First-principles data

BaHSI [P63mc] | r²SCAN+rVV10 | density: 3.73 g/cm^3 | E_hull (compound itself excluded from the hull): 5 meV atom⁻¹ | crystal binding energy relative to isolated atoms: 3.75 eV atom⁻¹
NaInTe2 [I4/mcm] | r²SCAN+rVV10 | density: 5.29 g/cm^3 | E_hull (compound itself excluded from the hull): -20 meV atom⁻¹ | crystal binding energy relative to isolated atoms: 2.93 eV atom⁻¹
L12 Pt3In | DFT-r2SCAN | density: 17.97 g/cm^3 | E_hull (compound itself excluded from the hull): -38 meV atom⁻¹ | crystal binding energy relative to isolated atoms: 5.29 eV atom⁻¹ | Fermi-level density of states: 0.78 per eV per atom [lab value: density = 18.33 g/cm³ (yixunite)]
sodium orthoantimonate (Na3SbO4) [P2/c, No. 13] | DFT-r2SCAN | density: 4.36 g/cm^3 | E_hull (compound itself excluded from the hull): -95 meV atom⁻¹ | crystal binding energy relative to isolated atoms: 3.97 eV atom⁻¹
NiZrSe2 [P3m1, No. 156] | DFT-r2SCAN | density: 6.54 g/cm^3 | E_hull (compound itself excluded from the hull): 76 meV atom⁻¹ | crystal binding energy relative to isolated atoms: 4.96 eV atom⁻¹ | Fermi-level density of states: 0.03 per eV per atom
Li7Ti2Ag6 [P-3m1, No. 164] | DFT-r2SCAN | density: 5.18 g/cm^3 | crystal binding energy relative to isolated atoms: 2.56 eV atom⁻¹ | Fermi-level density of states: 0.495 per eV per atom
YRhB4 [Cmmm, No. 65] | DFT-r2SCAN | density: 6.38 g/cm^3 | E_hull (compound itself excluded from the hull): 6 meV atom⁻¹ | crystal binding energy relative to isolated atoms: 6.39 eV atom⁻¹ | Fermi-level density of states: 0.21 per eV per atom
RbSn2 [P6_3/mmc, No. 194] | DFT-r2SCAN | density: 4.58 g/cm^3 | crystal binding energy relative to isolated atoms: 2.65 eV atom⁻¹ | Fermi-level density of states: 0.51 per eV per atom
SrPtH4 [P4/mmm, No. 123] | DFT-r2SCAN | density: 6.14 g/cm^3 | crystal binding energy relative to isolated atoms: 3.27 eV atom⁻¹
SnH2B2O5 [Cm, No. 8] | r²SCAN+rVV10 | density: 3.95 g/cm^3 | E_hull (compound itself excluded from the hull): 39 meV atom⁻¹ | crystal binding energy relative to isolated atoms: 5.39 eV atom⁻¹
FePO4 [Cc] | r²SCAN+U | density: 2.48 g/cm^3 | E_hull (compound itself excluded from the hull): 30 meV atom⁻¹ [lab value: FePO4 (α, P3121): density = 3.05 g/cm³ (298 K, average of five determinations, crystal structure)]
Sr2FeOsO6 [P4/m, No. 83] | r²SCAN+U | density: 7.02 g/cm^3 | E_hull (compound itself excluded from the hull): 28 meV atom⁻¹
Cs2CuFeCl6 [I4/mmm, No. 139] | r²SCAN+U+rVV10 | density: 4.01 g/cm^3 | E_hull (compound itself excluded from the hull): 39 meV atom⁻¹
Ru2ZrSb [I4/mmm, No. 139] | DFT-r2SCAN | density: 10.24 g/cm^3 | crystal binding energy relative to isolated atoms: 5.70 eV atom⁻¹ | Fermi-level density of states: 0.30 per eV per atom
manganese diboride (MnB2) [R-3m, No. 166] | DFT-r2SCAN | density: 5.33 g/cm^3 | E_hull (compound itself excluded from the hull): 80 meV atom⁻¹ | crystal binding energy relative to isolated atoms: 5.46 eV atom⁻¹ | Fermi-level density of states: 0.30 per eV per atom [lab value: MnB2 (P6/mmm): density = 5.3 g/cm³]
lead tetrafluoride (PbF4) [I4/mmm, No. 139] | DFT-r2SCAN | density: 6.40 g/cm^3 | E_hull (compound itself excluded from the hull): 20 meV atom⁻¹ | crystal binding energy relative to isolated atoms: 3.31 eV atom⁻¹ [lab value: density = 6.7 g/cm³, cohesive energy = 3.02 eV per atom (heats of formation)]